First-principles data

When Nb8Co2PdSb4 (No. 121) is calculated with r2SCAN meta-GGA, the Sb-site V_zz is 4.26 ×10²¹ V/m², the η_Q(Sb) is 0.77, the unsigned quadrupole coupling constant (QCC) of Sb is 56.0 MHz and the highest pure quadrupole resonance frequency of antimony is 15.4 MHz.
When C34H32N2S2 (P-1) is calculated with r²SCAN+rVV10, the unsigned quadrupole coupling constant (QCC) of S is 30.9 MHz and the highest pure quadrupole resonance frequency of sulfur is 17.5 MHz.
When CsZnRuF6 (No. 74) is calculated with r2SCAN meta-GGA, the conduction-band density-of-states effective mass is 28 m0, the conduction-band effective DOS at 300 K is 3.7e+21 cm^-3, the energy separation to the next conduction band of the same spin is 1.08 eV, the hole effective mass is 7.2 m0, the hole DOS mass m_dh is 13 m0 and the valence band effective density of states N_v at 300 K is 1.2e+21 cm^-3.
We ran r²SCAN shifted to the HSE06 gap on Ca3YbN2I2 (No. 156) and found that its long-wavelength refractive index is 2.39, its high-frequency dielectric constant ε_∞ is 5.72, its RI at 589 nm is 2.50, its long-wavelength Δn is 0.013, its 589 nm birefringence is 0.375 and its direct absorption onset at α = 1 μm⁻¹ is 1.80 eV.
When Ac2MgMnS5 (No. 36) is calculated with r2SCAN meta-GGA, the Néel temperature is 42 K, the mean-field critical temperature is 216 K, the Θ_CW is -225 K, the magnon band width is 23 meV, the fastest spin-wave speed is 15 km s⁻¹ and the minimum spin-wave velocity is 0.85 km s⁻¹.
We ran r2SCAN meta-GGA on MnNb3S6 (No. 182) and found that its elastic shear modulus is 51.9 GPa, its modulus of elasticity in tension is 127 GPa, its transverse contraction ratio is 0.22, its calculated density is 4.73 g/cm³, its bulk modulus (K) is 70.0 GPa and its Ranganathan–Ostoja-Starzewski anisotropy index is 0.74. In the lab, it shows a density of 4.78 g/cm³ (X-ray).
We ran r2SCAN meta-GGA on Zn4CrSe5 (No. 8) and found that its calculated density is 5.10 g/cm³.
When RaSrMgP2 (No. 36) is calculated with r²SCAN+rVV10, the Mg-site V_zz is -0.91 ×10²¹ V/m², the η_Q(Mg) is 0.59, the unsigned quadrupole coupling constant (QCC) of Mg is 4.37 MHz and the highest pure quadrupole resonance frequency of magnesium is 1.24 MHz.
When LaZn5 (No. 191) is calculated with r2SCAN meta-GGA, the per-axis rms displacement of La atoms from equilibrium at 0 K is 0.037 angstrom and the per-axis rms displacement of Zn atoms from equilibrium at 0 K is 0.048 angstrom.
When CsAuF4 (Immm) is calculated with PBE0, the calculated VBM–CBM gap is 5.7 eV.
When YPd9Sn2 (P4/mmm) is calculated with r2SCAN meta-GGA, the imaginary part of the interband dielectric function at 3 eV is 13 and the imaginary part of the interband dielectric function at 5 eV is 7.6.
We ran DFT (PBEsol) on In2NbVO8 (No. 3) and found that its Debye temperature (elastic) is 452.5 K.
When Sr3P3N7 (No. 13) (calculated at 300 K) is calculated with r2SCAN meta-GGA, the κ_lat is 4.9 W/(m·K), the κ_L (isotopically pure) is 4.9 W/(m·K), the lattice thermal conductivity at a crystallite size of 100 nm is 3.3 W/(m·K), the lattice heat diffusivity is 2.4 mm²/s, the constant-volume heat capacity is 2.01 MJ/(m³ K) and the heat-capacity-weighted mean anharmonic linewidth relative to frequency (%) is 1.3.
We ran DFT (PBEsol) on Mg3ZnO4 (No. 129) and found that its calculated largest energy gap near the Fermi level is 2.537 eV and its calculated E_gap (HOMO-LUMO) is 2.537 eV.
We ran r²SCAN shifted to the HSE06 gap on BaZnOS (No. 29) and found that its refractive index at 589 nm for light polarized along a is 2.14, its refractive index n along [010] at λ = 589 nm is 2.20 and its refractive index at 589 nm for light polarized along c is 2.18.
When a Sr2CoGe2O7(100) slab (No. 113) (O termination above Sr, from the bulk band edges) is calculated with HSE06 hybrid DFT, the surface ionization potential (IP) is 6.5 eV.